DFT results

* SrCrReO6 in P312, temperature: 300: DFT-HSE06 share of the heat-carrying phonons' scattering that is by four-phonon collisions at 300 K by the Boltzmann equation in HSE06 7.0 %, free path beyond which half of the heat is carried at 300 K by the Boltzmann equation in HSE06 21.8 nm